r2SCAN predicts that BaNb₄O₆ [No. 123] has a mean interband ε2 from 800 to 2500 nm of 7.4.
r2SCAN predicts that ZrGe₃ [No. 63] has a mean interband ε2 from 800 to 2500 nm of 41.
r2SCAN predicts that ZrPd₂ [No. 139] has a mean interband ε2 from 800 to 2500 nm of 23.
r2SCAN gives Zr₂Pd₄Cu₃ [No. 12] a mean interband ε2 from 800 to 2500 nm of 28.